First-principles data

| formula | space group | theory | result |
|---|---|---|---|
| Sr4SnP | P4/mmm | r2SCAN | unit cell volume 222.3 Å³; number of formula units Z 1 |
| P$_{2}$O$_{2}$F$_{4}$ | P1 | r²SCAN+D4 | cell volume (8 atoms) 119.7 Å³ |
| Cs$_{2}$UO$_{2}$Cl$_{4}$ | C2/m | r2SCAN | unit cell volume 534.8 Å³; number of formula units Z 2; volume per atom 29.71 Å³ |
| Ag$_{2}$Sn | Cmcm | PBEsol | unit-cell volume (Z = 4) 228.8 Å³ |
| BeMg$_{3}$S$_{3}$Se | R3m | PBEsol | unit cell volume (hexagonal axes) 508.7 Å³; number of atoms in the cell 24 |
| HfTiIr4 | F-43m | PET-MAD-S 1.6 (machine-learned potential) | cell volume V 390.0 Å³; number of atoms in the cell 24 |
| In$_{3}$AlSbP$_{3}$ | Pm | r2SCAN | unit cell volume 211.1 Å³; number of formula units Z 1 |
| Fe$_{2}$Cu$_{4}$SeS$_{3}$ | Cm | r²SCAN+rVV10 | volume of the unit cell (20 atoms) 269.5 Å³; volume per atom 13.48 Å³ |
| Ta3Fe2Si | P-3m1 | r2SCAN | unit cell volume 89.10 Å³; number of formula units Z 1 |
| ZrNi3Zn9 | C2/m | r2SCAN | volume of the conventional unit cell 352.6 Å³; number of formula units Z 2 |
| WTaGe2Si2 | P4mm | PET-MAD-S 1.6 (machine-learned potential) | unit cell volume 87.70 Å³; number of atoms in the cell 6 |
| Cu$_{2}$MnSnOSe$_{3}$ | Cm | r2SCAN | cell volume 326.6 Å³; number of formula units Z 2 |